Calculated properties

Calculations on AsMnO6Rh (P-31c, trigonal) with r2SCAN+U yield a magnetic polarization J of 0.38 T and a spin polarization at EF of 100 %.
Calculations on the magnesium cobalt phosphide MgCoP (Pnma, orthorhombic) with r2SCAN meta-GGA yield a critical temperature for antiferromagnetic order of 95 K, a magnetic ordering temperature in the mean-field approximation of 132 K and a magnon bandwidth of 200 meV.
Calculations on Na2TaVS4 (P-6m2) with r2SCAN meta-GGA (remark: doubtful: the cell isn't fully relaxed) yield a strong optical absorption onset E_onset at 10 μm⁻¹ of 1.365 eV, a reflectance (589 nm) of 31.91 %, an index of refraction at 589 nm of 2.533, an extinction coefficient κ (λ = 589 nm) of 1.549, an index of refraction at 193 nm of 2.061 and an extinction coefficient κ (λ = 193 nm) of 1.571.
Calculations on interstitial O (O_i) in Ca3O6Te (P2_1/c, monoclinic) (in the growth that favours it most) with r2SCAN with HSE06 band edges yield a defect formation energy ΔHD,q (q = +1, EF = EV) of 1.40 eV, a defect formation energy ΔHD,q (q = 0, EF = EV) of 2.42 eV and a defect formation energy ΔHD,q (q = -2, EF = EV) of 9.45 eV.
With r2SCAN+rVV10, we obtain for Mo2Se3Te (Pm, monoclinic) a solar absorptivity of the opaque material of 60 %, a luminous transmittance of a 10 nm thick film of 38 %, a width of the photon-energy range with hyperbolic dispersion of 0.00 eV and a mean imaginary part of the interband dielectric function from 800 to 2500 nm of 13.
Calculations on orthorhombic germanium monosulfide (001) with a cubic titanium nickel tin (110) overlayer with r2SCAN+rVV10 with HSE06 band edges yield a VBO (film − the substrate) of 0.07 eV and a CBO (film − the substrate) of -1.02 eV.
With r2SCAN+rVV10, we obtain for C13H14N2O4 (P2_1, monoclinic) a CBM effective mass of 8.90 m₀.
With r2SCAN meta-GGA, we obtain for CaAgAl2 intermetallic (R-3m, rhombohedral) (remark: metallic, and in good metals electrons carry most of the heat) a bulk modulus divided by modulus of rigidity of 1.58, a longitudinal wave speed cL of 5.57 km s⁻¹, a transverse sound velocity of 3.26 km s⁻¹, a mean sound velocity vm of 3.62 km s⁻¹, a Debye temperature TD of 396 K and a minimum lattice thermal conductivity of 0.91 W/mK.
With HSE06+D3(BJ), we obtain for BrIIn2S2 (Pmm2, orthorhombic) a K0 of 28 GPa.
Calculations on CaAg2Au9 intermetallic (R-3m, rhombohedral) with r2SCAN meta-GGA yield a reflectance at 450 nm of 49 %, a reflectance at 550 nm of 61 %, a reflectance at 633 nm of 70 % and a reflectance at 650 nm of 70 %.
With PET-OMat-S (machine-learned potential), we obtain for hcp Ag (P63/mmc) (+4.5% shear strain between [0001] and [11-20]) a wavenumber of the lowest-lying optical phonon at the Brillouin zone centre (negative if imaginary) of 62.36 cm-1.
With r2SCAN meta-GGA, we obtain for TiRhAl intermetallic (P6_3/mmc, hexagonal) a small-sphere absorption in water over the 400–700 nm range of 16 μm²/μm³ and a small-sphere absorption in water over the 700–1350 nm range of 4.8 μm²/μm³.
With r2SCAN meta-GGA, we obtain for ν-BO3Sm a root-mean-square displacement of Sm along one axis at 0 K of 0.031 angstrom, a root-mean-square displacement of B along one axis at 0 K of 0.052 angstrom and a root-mean-square displacement of O along one axis at 0 K of 0.058 angstrom.
Calculations on the rubidium nickel thorium sulfide RbNiThS3 (Cmcm, orthorhombic) with r2SCAN+rVV10 shifted to the HSE06 gap yield a RI at 589 nm (along a) of 2.51, a n (E ∥ b, λ = 589 nm) of 2.21 and a c-axis refractive index at 589 nm of 2.52.
Experiment gives unstrained AgGaTe2 (chalcopyrite, I-42d) a band gap of 1.32 eV (300 K). With HSE06 hybrid DFT, we obtain for AgGaTe2 (I-42d) (+1% uniaxial strain along [110], other dimensions held) a calculated Eg^dir of 1.156 eV, a hole eff. mass (directional harmonic avg.) of 0.211 m₀, an elastic strain energy of 0.629 meV per atom and an axial stress under uniaxial loading (tensile positive) of 0.716 GPa.
With r2SCAN meta-GGA, we obtain for the (130) facet of sodium lithium gallium arsenide Na2LiGaAs2 (Cmce, orthorhombic) (outermost layer Na, subsurface As, Na, LiGa, As, Na and As) an outward displacement of the outermost Na atoms relative to the slab centre of -0.14 angstrom.
With r2SCAN meta-GGA, we obtain for IrZnGa2 intermetallic (Cmcm, orthorhombic) an imaginary part of the dielectric constant due to interband transitions at 0.5 eV of 19, an imaginary part of the dielectric constant due to interband transitions at 0.75 eV of 25, an imaginary part of the dielectric constant due to interband transitions at 1 eV of 21, an imaginary part of the dielectric constant due to interband transitions at 1.25 eV of 20, an imaginary part of the dielectric constant due to interband transitions at 1.5 eV of 21 and an imaginary part of the dielectric constant due to interband transitions at 2 eV of 16.
Calculations on CFKMnO3 (P-6c2, hexagonal) with r2SCAN+U yield a θCW of -60 K.
Calculations on the silver iridium fluoride AgIrF6 (C2/m, monoclinic) with r2SCAN meta-GGA yield a convex hull distance ΔE_hull of 12 meV per atom, a crystal binding energy relative to isolated atoms of 3.50 eV atom⁻¹, a crystallographic density Dx of 5.72 g/cm³ and a formation energy per atom including spin-orbit coupling of -1.620 eV atom⁻¹.
Calculations on a random alloy of Ni0.25Co0.75TiO3 (R-3) with r2SCAN+U yield a crystallographic density Dx of 4.99 g/cm³ and a volume expansion relative to Vegard's rule of 0.0 %.
Calculations on the (010) surface of C12H8N4S2 (P21/c) with r2SCAN+rVV10 yield a surface energy σ of 0.14 J/m^2.
Calculations on Pd8Al2Te (C2/m) with r2SCAN meta-GGA yield a second-order elastic constant C11 of 130 GPa, a second-order elastic constant C12 of 119 GPa, a second-order elastic constant C13 of 117 GPa, a second-order elastic constant C22 of 201 GPa, a second-order elastic constant C23 of 148 GPa and a second-order elastic constant C33 of 191 GPa.
Calculations on the cadmium mercury beryllium sulfide CdHgBe4S6 (P3m1, trigonal) with PET-OMat-S (machine-learned potential) yield an average volume per atom of 18.0 Å³ per atom.
Calculations on SrPdZn2Ga intermetallic (Imm2, orthorhombic) with r2SCAN meta-GGA yield an average Bader charge of Sr of 1.40 e, an average Bader charge of Pd of -0.82 e, an average Bader charge of Zn of -0.18 e and an average Bader charge of Ga of -0.22 e.
Calculations on TiAgAl6 intermetallic (P-6m2, hexagonal) with r2SCAN meta-GGA yield a zz component of the Ti electric-field-gradient tensor in its principal axis system of -0.59 ×10²¹ V/m², a Ti quadrupolar asymmetry parameter ηQ of 0.00, an unsigned quadrupole coupling constant (QCC) of Ti of 3.54 MHz, a highest Ti NQR frequency of 0.758 MHz, a zz component of the Ag electric-field-gradient tensor in its principal axis system of 0.42 ×10²¹ V/m² and an Ag quadrupolar asymmetry parameter ηQ of 0.00.
With r2SCAN meta-GGA, we obtain for Rh5Pt3 intermetallic (P4/mmm, tetragonal) a mean atoms-in-molecules (AIM) basin volume for Rh of 13.5 Å^3 and a mean atoms-in-molecules (AIM) basin volume for Pt of 15.7 Å^3.
Calculations on LaAgSb2 (P4/nmm) with AM05 yield an average DOS within approximately ±0.2 eV of the Fermi level of 0.241 states/eV per atom.
Calculations on O3SbSc (R3m, rhombohedral) with PBEsol+SOC yield a hole eff. mass (directional harmonic avg.) of 1.665 m₀.
With r2SCAN+rVV10, we obtain for the indium telluride InTe2 (P-3m1, trigonal) a crystallographic density Dx of 6.81 g/cm³, a ΔE vs. competing phases of 118 meV per atom, a crystal binding energy relative to isolated atoms of 2.79 eV atom⁻¹ and a density of states at the Fermi level of 0.54 per eV per atom.
Calculations on Pd replacing In (PdIn) in amorphous InGaZnO4 (mean over sites) with HSE06 hybrid DFT (remark: this method missed its lab check; a learned potential made the glass) yield a vertical trap level above the valence band edge for q = +1 → 0 of 2.23 eV, an E_CBM − ε_vert(+1→0) of 0.46 eV, a vertical trap level above the valence band edge for q = -1 → 0 of 0.68 eV, an E_CBM − ε_vert(-1→0) of 2.01 eV, a vertical trap level above the valence band edge for q = -2 → -1 of 1.84 eV and an E_CBM − ε_vert(-2→-1) of 0.86 eV.
With r2SCANh, we obtain for YGa12Al3P16 (I-43m) a net magnetization of 0.00 μ_B/atom.
In the lab, LiInS2 (orthorhombic, Pna21) shows a density of 3.54 g/cm³. Calculations on chalcopyrite LiInS2 (I-42d) with r2SCAN meta-GGA yield a crystallographic density Dx of 3.389 g/cm³, an average nearest-neighbor distance of 2.446 angstrom, a lattice parameter a of 5.699 angstrom, a c of 11.22 angstrom and an avg. NN distance at the Li site (4 neighbors) of 2.436 angstrom.